First-principles data

crystal & space group & method & result & experiment \\
\hline
monoclinic Sc4Se3S2 & C2/m & r2SCAN & convex hull distance ΔE_hull 37 meV atom⁻¹; crystal binding energy relative to isolated atoms 5.31 eV/atom; density of states at the Fermi level 0.42 per eV per atom; γ_band 8.91 mJ/(mol K²); crystal density 4.12 g cm⁻³ & - \\
face-centered cubic yttrium (Y) & - & PBEsol & average linear thermal expansion coefficient at 300 K 10.39 10⁻⁶/K; Grüneisen parameter at 300 K 0.945; constant-pressure heat capacity at 300 K 25.71 J/(mol K); entropy at 298.15 K 44.65 J/(mol K) & Y (P63/mmc): linear thermal expansion coefficient 10.8 10⁻⁶/K (mean coefficient), Grüneisen parameter 0.89; Y (α, P63/mmc): heat capacity 26.53 J/(mol K) (298 K), standard entropy 44.4 J/(mol K) (298 K) \\
Mg4AgZn3 & R-3m & r2SCAN & convex hull distance ΔE_hull 52 meV atom⁻¹; crystal binding energy relative to isolated atoms 1.87 eV/atom; density of states at the Fermi level 0.29 per eV per atom; γ_band 5.52 mJ/(mol K²); crystal density 4.76 g cm⁻³ & - \\
orthorhombic AlCuCo2 & Fmmm & PBEsol+DMFT & electronic specific-heat coefficient γ 43.32 mJ/(mol K²) & - \\
marcasite-type ruthenium dinitride (RuN2) & - & r2SCAN & phonon entropy Sph(50 K) 1.5 J/(mol K); phonon entropy Sph(100 K) 8.1 J/(mol K); phonon entropy Sph(200 K) 25.8 J/(mol K); phonon entropy Sph(298 K) 42.9 J/(mol K); phonon entropy Sph(600 K) 84.0 J/(mol K); phonon entropy Sph(1000 K) 119.4 J/(mol K) & - \\
hexagonal Ga3NiTa2 & P6_3/mmc & r2SCAN & convex hull distance ΔE_hull 0.0 meV atom⁻¹; crystal binding energy relative to isolated atoms 5.24 eV/atom; density of states at the Fermi level 0.32 per eV per atom; γ_band 4.56 mJ/(mol K²); crystal density 12.13 g cm⁻³; ΔHf (incl. SOC) -0.389 eV/atom & - \\
β-HgS & F-43m & r²SCAN+rVV10, harmonic, at constant volume & constant-volume heat capacity at 298 K (r2SCAN, harmonic approximation) 47.0 J/(mol K) & heat capacity 48.8 J/(mol K) (sphalerite, 300 K) \\
wurtzite-stannite ZnAg2GeS4 & - & r2SCAN & isochoric molar heat capacity at 50 K 65.6 J/(mol K); isochoric molar heat capacity at 100 K 115.2 J/(mol K); isochoric molar heat capacity at 200 K 165.6 J/(mol K); isochoric molar heat capacity at 298 K 182.4 J/(mol K); isochoric molar heat capacity at 600 K 195.2 J/(mol K); isochoric molar heat capacity at 1000 K 197.6 J/(mol K) & - \\